Calculated properties

Y4Ru2Pt in R-3m, 99Ru Mössbauer spectrum by r2SCAN -> Ru isomer shift relative to Ru metal 0.15 mm/s, quadrupole coupling eQV_zz at the Ru site -0.02 mm/s, Vzz at the Ru nucleus -0.24 ×10²¹ V/m², EFG asymmetry parameter η at the Ru site 0.00
double perovskite Y2CoRuO6, 99Ru nuclear gamma resonance (NGR) spectrum by r2SCAN -> Ru isomer shift relative to Ru metal -0.29 mm/s, quadrupole coupling eQV_zz at the Ru site 0.90 mm/s, Vzz at the Ru nucleus 11.7 ×10²¹ V/m², EFG asymmetry parameter η at the Ru site 0.28
YBi2RuO8 in Cmmm, 99Ru nuclear gamma resonance (NGR) spectrum by r2SCAN -> Ru isomer shift relative to Ru metal -0.06 mm/s, quadrupole coupling eQV_zz at the Ru site -0.18 mm/s, Vzz at the Ru nucleus -2.28 ×10²¹ V/m², EFG asymmetry parameter η at the Ru site 0.92
MnCr2RuO8 in Cmmm, 99Ru nuclear gamma resonance (NGR) spectrum by r2SCAN -> Ru isomer shift relative to Ru metal -0.02 mm/s, quadrupole coupling eQV_zz at the Ru site -0.96 mm/s, Vzz at the Ru nucleus -12.3 ×10²¹ V/m², EFG asymmetry parameter η at the Ru site 0.58
Pu2RuAg in P4/mmm, 99Ru nuclear gamma resonance (NGR) spectrum by r2SCAN -> Ru isomer shift relative to Ru metal 0.07 mm/s, quadrupole coupling eQV_zz at the Ru site 0.35 mm/s, Vzz at the Ru nucleus 4.53 ×10²¹ V/m², EFG asymmetry parameter η at the Ru site 0.00